Simulation summary

1. Cs2Ti6O13 (C2/m): r²SCAN + spin-orbit coupling valence-band spin splitting 0.00 meV, valence-band spin-splitting coefficient α 0.00 eV Å, spin-splitting energy ΔE (CB) 0.00 meV, conduction-band spin-splitting coefficient α 0.00 eV Å
2. Zn3V2TeO10 (P21/c): r²SCAN + spin-orbit coupling valence-band spin splitting 0.00 meV, valence-band spin-splitting coefficient α 0.00 eV Å, spin-splitting energy ΔE (CB) 0.00 meV, conduction-band spin-splitting coefficient α 0.00 eV Å
3. LiBaBS3 (P2_1/c): r²SCAN + spin-orbit coupling valence-band spin splitting 0.00 meV, valence-band spin-splitting coefficient α 0.00 eV Å, spin-splitting energy ΔE (CB) 0.00 meV, conduction-band spin-splitting coefficient α 0.00 eV Å
4. KNb2Cl11 (P-1): r²SCAN + spin-orbit coupling valence-band spin splitting 0.00 meV, valence-band spin-splitting coefficient α 0.00 eV Å, spin-splitting energy ΔE (CB) 0.00 meV, conduction-band spin-splitting coefficient α 0.00 eV Å